In2AsP (001)/Pd2Si interface / DFT (r2SCAN) / interface energy 0.751 J/m²
ZnO (10-10)/Ti2Pd interface / DFT (r2SCAN) / interface energy -1.62 J/m²
AlGaN2 (0001)/Ir2P interface / DFT (r2SCAN) / interface energy 1.53 J/m²
Si (110)/Hf2Ni interface / DFT (r2SCAN) / interface energy -0.47 J/m²
BeTe (001)/Ti interface / DFT (r2SCAN) / interface energy 0.0443 J/m²
ZrRu on GaN(0001) / DFT (r2SCAN) / interface energy 1.38 J/m²
6H-SiC (000-1)/Pd2Si interface / DFT (r2SCAN) / interface energy 1.84 J/m²
ZrNi3 on 6H-SiC(000-1) / DFT (r2SCAN) / interface energy 0.93 J/m²
Ga2AsP (001)/Ca interface / DFT (r2SCAN) / interface energy -2.99 J/m²
6H-SiC (0001)/NiSi interface / DFT (r2SCAN) / interface energy 1.93 J/m²
WP2 on InAlP2(110) / DFT (r2SCAN) / interface energy 1.27 J/m²
F-terminated diamond (100)/In interface / DFT (r2SCAN) / interface energy -3.88 J/m²
4H-SiC (000-1)/AuZn interface / DFT (r2SCAN) / interface energy 1.58 J/m²
Si (110)/Ti3SiC2 interface / DFT (r2SCAN) / interface energy 0.89 J/m²
InGaAs2 (110)/YH2 interface / DFT (r2SCAN) / interface energy 0.16 J/m²
ZnTe (110)/V interface / DFT (r2SCAN) / interface energy 0.97 J/m²
ZnS (110)/Ni2Ge interface / DFT (r2SCAN) / interface energy 1.27 J/m²
4H-SiC (0001)/Ru2B3 interface / DFT (r2SCAN) / interface energy 1.03 J/m²
Si (111)/PdSi interface, with interfacial Ca / DFT (r2SCAN) / interface energy 0.49 J/m²
GaAs (100)/Ni2Si interface / DFT (r2SCAN) / interface energy 1.56 J/m²
CdSe (0001)/RuAl interface / DFT (r2SCAN) / interface energy 0.82 J/m²
AlP (001)/Zr5Ge3 interface / DFT (r2SCAN) / interface energy 0.53 J/m²
InP (100)/Pd2Ga interface / DFT (r2SCAN) / interface energy 0.75 J/m²
InGaP2 (110)/NiGa interface / DFT (r2SCAN) / interface energy 0.83 J/m²
In2AsP (001)/Tm interface / DFT (r2SCAN) / interface energy -2.81 J/m²
SiGe (110)/TaPt2 interface / DFT (r2SCAN) / interface energy 0.37 J/m²
Ga on AlSb(001) / DFT (r2SCAN) / interface energy 0.365 J/m²
La on 4H-SiC(000-1) / DFT (r2SCAN) / interface energy 0.98 J/m²
6H-SiC (000-1)/Mg2Au interface / DFT (r2SCAN) / interface energy 1.59 J/m²
Si (110)/TiSi interface / DFT (r2SCAN) / interface energy 1.39 J/m²
Ge (111)/VAu2 interface / DFT (r2SCAN) / interface energy 0.59 J/m²
AlGaSb2 (110)/ScSi interface / DFT (r2SCAN) / interface energy 0.66 J/m²